Computed values

- Sr3Au2Ga4 (C2/m, no. 12): MACE-MPA-0 (machine-learned potential) cell volume (18 atoms) 449.1 Å³, volume per atom 24.95 Å³